Calculated properties

Task: estimate the mBEEF result for Ba2CoAgC (space group P4/mmm) (at 6 GPa).
Answer: calculated band gap 0.00 eV